DFT results

Task: estimate the r2SCAN+rVV10 with HSE06 band edges result for a Sn vacancy in tin(II) telluride (space group Pnma, No. 62) (in the growth that favours it most).
Answer: ΔH_f (E_F = E_VBM + E_g/2) 0.55 eV

Q: What does LDA give for Sn7Ge4Si (space group P3m1, No. 156)?
A: The cell volume per atom is 29.0 Å^3/atom.

Q: What does PBEsol give for ordered AlP0.5Sb0.5 (space group P3m1, No. 156) (+2% biaxial strain in the (0001) plane)?
A: The softest optical mode frequency at q = 0 (negative if unstable) is 64.41 cm^-1.

Task: estimate the r2SCAN result for Zn2BaSi2O7 (space group Cmcm, No. 63).
Answer: E_f -2.68 eV atom⁻¹

Task: estimate the r2SCAN result for an O vacancy in a-La18.18Si18.18O63.64 (mean over sites) (remark: the same calculation in HSE06 failed its lab check; a learned potential made the glass).
Answer: charge-state transition level (2+/+) referenced to the VBM 3.77 eV, charge-state transition level (+/0) referenced to the VBM 2.13 eV, charge-state transition level (0/−) referenced to the VBM 4.41 eV, charge-state transition level (−/2−) referenced to the VBM 4.77 eV, charge-state transition level (2+/0) referenced to the VBM 2.95 eV and charge-state transition level (0/2−) referenced to the VBM 4.59 eV

Q: What does r2SCAN give for RbZn2BO3Cl2 (space group R32, No. 155)?
A: The static dielectric constant is 4.7.

Task: estimate the SevenNet-l3i5 (machine-learned potential) result for Hg3K6O (space group C2/m, No. 12) (at 1 GPa).
Answer: softest optical mode frequency at q = 0 (negative if unstable) 14.36 cm^-1

Task: estimate the r2SCAN+rVV10 with HSE06 band edges result for orthorhombic SrZrO3(010) covered by cubic CaS(100).
Answer: valence band offset of the film with respect to the substrate 1.82 eV and conduction band offset of the film with respect to the substrate -0.0889 eV